Simulation summary

[r2SCAN+rVV10] RbNpSn2Br8 (P2/m): volume = 36.7 Å³/atom
[r2SCAN+rVV10] Pu2PbKCl8 (Pmmm, orthorhombic): volume = 27.4 Å³/atom
[SCAN] SnTiBa2O6 (Fm-3m, cubic), P = 6 GPa: volume = 13.0 Å³/atom
[DFT-r2SCAN] Fe3Zr2Si (P63/mmc, hexagonal): volume = 14.6 Å³/atom
[DFT-r2SCAN] Al24Pt9La4 (P-1, triclinic): volume = 17.6 Å³/atom
[r2SCAN+rVV10] MoV5 (P2/m, monoclinic): volume = 13.5 Å³/atom
[DFT-HSE06] Cs4TeO8Se (P3m1, trigonal), spin-paired calculation: volume = 24.3 Å³/atom
[DFT-PBEsol] AuHf (P4/nmm, tetragonal): volume = 18.8 Å³/atom